{"compound": "tetragonal ScAg3Zn4", "space_group": "P4/mmm", "method": "r2SCAN", "Sc 3d PDOS at E_F (states/eV/Sc atom)": 1.26, "Ag 4d PDOS at E_F (states/eV/Ag atom)": 0.045, "Zn 3d PDOS at E_F (states/eV/Zn atom)": 0.007}
{"compound": "Ba8RhPd5", "space_group": "I-4", "method": "r2SCAN", "Ba 5d PDOS at E_F (states/eV/Ba atom)": 0.67, "Rh 4d PDOS at E_F (states/eV/Rh atom)": 0.26, "Pd 4d PDOS at E_F (states/eV/Pd atom)": 0.069}
{"compound": "monoclinic Ti2Pd3Cu2", "space_group": "C2/m", "method": "r2SCAN", "Ti 3d PDOS at E_F (states/eV/Ti atom)": 1.04, "Pd 4d PDOS at E_F (states/eV/Pd atom)": 0.14, "Cu 3d PDOS at E_F (states/eV/Cu atom)": 0.13}
{"compound": "tetragonal Sc5ZrAg4", "space_group": "P4/mmm", "method": "r2SCAN", "Sc 3d PDOS at E_F (states/eV/Sc atom)": 0.89, "Zr 4d PDOS at E_F (states/eV/Zr atom)": 1.29, "Ag 4d PDOS at E_F (states/eV/Ag atom)": 0.056}
{"compound": "orthorhombic HgIn4Te3", "space_group": "Pmn21", "method": "r²SCAN+rVV10", "Hg 5d PDOS at E_F (states/eV/Hg atom)": 0.001, "In 5s PDOS at E_F (states/eV/In atom)": 0.003, "In 5p PDOS at E_F (states/eV/In atom)": 0.003, "Te 5s PDOS at E_F (states/eV/Te atom)": 0.00, "Te 5p PDOS at E_F (states/eV/Te atom)": 0.006}
{"compound": "tetragonal La2Pd4BiAs3", "space_group": "P-4m2", "method": "r2SCAN", "La 5d PDOS at E_F (states/eV/La atom)": 0.61, "La 4f PDOS at E_F (states/eV/La atom)": 0.13, "Pd 4d PDOS at E_F (states/eV/Pd atom)": 0.41, "Bi 6s PDOS at E_F (states/eV/Bi atom)": 0.064, "Bi 6p PDOS at E_F (states/eV/Bi atom)": 0.51, "As 4s PDOS at E_F (states/eV/As atom)": 0.048}
{"compound": "triclinic MnNi2Ir6", "space_group": "P-1", "method": "r2SCAN", "Mn 3d PDOS at E_F (states/eV/Mn atom)": 0.45, "Ni 3d PDOS at E_F (states/eV/Ni atom)": 0.89, "Ir 5d PDOS at E_F (states/eV/Ir atom)": 0.85}
{"compound": "Fe2Sn3", "space_group": "P-4c2", "method": "r2SCAN", "Fe 3d PDOS at E_F (states/eV/Fe atom)": 0.16, "Sn 5s PDOS at E_F (states/eV/Sn atom)": 0.007, "Sn 5p PDOS at E_F (states/eV/Sn atom)": 0.029}
{"compound": "NbPd4Cu5", "space_group": "P-1", "method": "r2SCAN", "Nb 4d PDOS at E_F (states/eV/Nb atom)": 1.47, "Pd 4d PDOS at E_F (states/eV/Pd atom)": 0.25, "Cu 3d PDOS at E_F (states/eV/Cu atom)": 0.14}
{"compound": "hexagonal CrPt5", "space_group": "P-62m", "method": "r2SCAN", "Cr 3d PDOS at E_F (states/eV/Cr atom)": 1.20, "Pt 5d PDOS at E_F (states/eV/Pt atom)": 1.09}
{"compound": "Y4Ru3", "space_group": "I-43m", "method": "r2SCAN", "Y 4d PDOS at E_F (states/eV/Y atom)": 0.35, "Ru 4d PDOS at E_F (states/eV/Ru atom)": 0.39}
{"compound": "monoclinic FePd8Au2", "space_group": "C2/m", "method": "r2SCAN", "Fe 3d PDOS at E_F (states/eV/Fe atom)": 0.35, "Pd 4d PDOS at E_F (states/eV/Pd atom)": 0.78, "Au 5d PDOS at E_F (states/eV/Au atom)": 0.20}